First-principles data

rhombohedral Pb₃Nb₄O₁₃ (lead niobium oxide) (No. 160) | r2SCAN meta-GGA | unit cell volume (hexagonal axes, 60 atoms) 898.2 Å³
hexagonal PbGe₂C (No. 187) | DFT (PBE) | volume of the conventional unit cell (8 atoms) 173.8 Å³ | volume per atom 21.72 Å³
hexagonal Ti₆AuSb₂ (titanium gold antimonide) (No. 189) | r2SCAN meta-GGA | cell volume V (Z = 1) 165.3 Å³
rhombohedral Au-Al compound Au₆Al (No. 148) | r2SCAN meta-GGA | cell volume V (hexagonal axes) 365.8 Å³ | number of atoms in the cell 21 | volume per atom 17.42 Å³
triclinic Zr₁₅GeO₃₂ (No. 1) | r2SCAN0 | unit cell volume (48 atoms) 527.5 Å³
L12 YIn₃ | vdW-DF-cx | volume of the conventional unit cell 96.59 Å³ | number of formula units Z 1
orthorhombic HfZr₃O₈ (hafnium zirconium oxide) (No. 25) | MACE-MPA-0 (machine-learned potential) | volume of the unit cell 139.8 Å³ | number of formula units Z 1 | volume per atom 11.65 Å³
tetragonal Ge₂IrO₆ (No. 113) | r2SCAN meta-GGA | unit cell volume (Z = 2) 176.2 Å³
epsilon-manganese | DFT (PBE) | cell volume 21.40 Å³ | number of atoms in the cell 2 | volume per atom 10.70 Å³
tetragonal Tl₂Cu₂HfSe₄ (thallium copper hafnium selenide) (No. 132) | r2SCAN+rVV10 | unit cell volume 446.8 Å³ | number of atoms in the cell 18 | volume per atom 24.82 Å³
V2Te (P4/nmm) | HSE06+D3(BJ) | volume of the unit cell (Z = 2) 98.34 Å³ | volume per atom 16.39 Å³
AgCuHgSnTe4 (I-4) | r2SCAN+rVV10 | volume of the unit cell (Z = 2) 503.0 Å³
α-gallium fluoride | OFR2 | volume of the conventional unit cell (hexagonal axes, 24 atoms) 272.9 Å³
ZnCN2 (I-4m2) | r2SCAN+rVV10 | unit cell volume (8 atoms) 102.4 Å³ | volume per atom 12.80 Å³
tetragonal Mg-Ni-Pt-In compound MgNiPtIn (No. 123) | SevenNet-0 (machine-learned potential) | conventional cell volume 252.2 Å³ | number of formula units Z 4
La3Ru2Ga7 (Cmmm) | r2SCAN meta-GGA | unit cell volume (24 atoms) 520.8 Å³
monoclinic ReMo₃O₁₂ (rhenium molybdenum oxide) (No. 6) | rVV10 | unit-cell volume (Z = 1) 203.3 Å³
GeC (P63/mmc) | DFT-LDA | cell volume 72.24 Å³ | number of atoms in the cell 4
hexagonal TaWN₂ (tantalum tungsten nitride) (No. 187) | revTPSS | unit cell volume 42.04 Å³ | number of atoms in the cell 4
orthorhombic SnIrS (tin iridium sulfide) (No. 29) | r2SCAN+rVV10 | volume of the conventional unit cell (Z = 4) 222.6 Å³ | volume per atom 18.55 Å³
tetragonal Ac-Ni-Sn compound AcNi₂Sn₂ (No. 129) | r2SCAN meta-GGA | volume of the unit cell (Z = 2) 213.2 Å³
monoclinic FeCoGe₂ (iron cobalt germanide) (No. 4) | r2SCAN meta-GGA | unit cell volume 99.68 Å³ | number of atoms in the cell 8
cubic Be-Al-Co compound BeAlCo₂ (No. 225) | DFT (PBEsol) | cell volume 159.1 Å³ | number of atoms in the cell 16 | volume per atom 9.946 Å³
Cd2SeTe (P3m1) | DFT (PBE) | unit-cell volume (4 atoms) 132.2 Å³ | volume per atom 33.05 Å³